{"compound": "TaCl4", "space_group": "C2/m, #12", "method": "AM05", "remark": "it relaxed far from the starting structure", "unit-cell volume (Z = 4) [Å³]": 1131}
{"compound": "Ni2GaGe", "space_group": "P2_1, #4", "method": "r2SCAN meta-GGA", "unit-cell volume (8 atoms) [Å³]": 99.04}
{"compound": "Mn5Rh4Au4Si", "space_group": "Cmmm, #65", "method": "r2SCAN meta-GGA", "unit-cell volume [Å³]": 416.4, "number of atoms in the cell": 28, "volume per atom [Å³]": 14.87}
{"compound": "Ba2CdB2O6", "space_group": "C2/m, #12", "method": "r2SCAN meta-GGA", "unit-cell volume (Z = 2) [Å³]": 300.2}
{"compound": "Li3Cl2Br", "space_group": "I4/mmm, #139", "method": "DFT-LDA", "unit-cell volume [Å³]": 201.2, "number of formula units Z": 2}
{"compound": "Er2FeNiC2", "space_group": "P4_2/mmc, #131", "method": "r2SCAN meta-GGA", "unit-cell volume (Z = 4) [Å³]": 357.4, "volume per atom [Å³]": 14.89}
{"compound": "In3BN2SbP", "space_group": "Cm", "method": "GGA-PBEsol", "unit-cell volume [Å³]": 295.3, "number of formula units Z": 2, "volume per atom [Å³]": 18.46}
{"compound": "L12 VRh3", "method": "PET-OMat-S (machine-learned potential)", "unit-cell volume (4 atoms) [Å³]": 54.89, "volume per atom [Å³]": 13.72}
{"compound": "NiMn", "space_group": "R-3m, #166", "method": "PET-OMat-S (machine-learned potential)", "unit-cell volume (hexagonal axes, Z = 3) [Å³]": 64.50, "volume per atom [Å³]": 10.75}
{"compound": "CoAuAs4", "space_group": "C2/m", "method": "rev-vdW-DF2", "unit-cell volume (12 atoms) [Å³]": 218.5, "volume per atom [Å³]": 18.21}
{"compound": "Ag2Cu5", "space_group": "I4/mmm", "method": "EAM (force field)", "unit-cell volume [Å³]": 193.0, "number of formula units Z": 2}
{"compound": "Zr4O5N2", "space_group": "I4cm", "method": "HSE06 hybrid DFT", "unit-cell volume [Å³]": 1040, "number of formula units Z": 8}
{"compound": "zincblende SnGe", "method": "r2SCAN+rVV10", "unit-cell volume [Å³]": 227.2, "number of formula units Z": 4, "volume per atom [Å³]": 28.40}
{"compound": "ordered Mg0.5Cd0.5Al2O4", "space_group": "F-43m, #216", "method": "MACE-MPA-0 (machine-learned potential)", "unit-cell volume [Å³]": 576.3, "number of atoms in the cell": 56}
{"compound": "Co3ZnGa3", "space_group": "Pnma, #62", "method": "r2SCAN meta-GGA", "unit-cell volume [Å³]": 359.5, "number of atoms in the cell": 28}
{"compound": "Y2Ni4In3", "space_group": "P-3m1, #164", "method": "GGA-PBEsol", "unit-cell volume (Z = 1) [Å³]": 154.9}